Formula  Space group  Theory  Vibrational entropy (50 K) [J/(mol K)]  Vibrational entropy (100 K) [J/(mol K)]  Vibrational entropy (200 K) [J/(mol K)]  Vibrational entropy (298 K) [J/(mol K)]  Vibrational entropy (600 K) [J/(mol K)]  Vibrational entropy (1000 K) [J/(mol K)]  expt.
Pd2Y3Si3  Cmcm, No. 63  r2SCAN  23.2  84.0  187.2  258.4  392.8  492.8  -
zirconium molybdate (ZrMo2O8)  C2/m, No. 12  r2SCAN+rVV10  22  68  161  234  394  526  ZrMo2O8 (cubic, Pa-3): standard entropy = 254.3 J/(mol K) (298.15 K, small chemical and phase impurities present)
Ca2CuO2Br2  I4/mmm  r2SCAN+rVV10  19.6  66.5  148.4  207.2  321.3  408.1  -
IrLaP  I4_1md, No. 109  r2SCAN  16.5  45.0  86.1  113.7  164.1  202.2  -
orthorhombic silver(I) chromate (Ag2CrO4)  -  r2SCAN  38.5  85.4  156.8  208.6  315.0  399.7  standard entropy = 51.8 cal/(mol K) (298 K)
ordered LiGa0.5Al0.5Se2  I-4, No. 82  r2SCAN  15.2  42.0  88.4  122.4  188.4  238.4  -
GaScCu2O4  P-3m1, No. 164  r2SCAN  15.2  48.8  115.2  171.2  292.8  389.6  -
orthopyroxene magnesium metagermanate (MgGeO3)  -  r2SCAN  3.0  15.0  49.0  80.5  152.0  212.0  MgGeO3 (phase not stated): standard entropy = 70.5 J/(mol K) (298 K)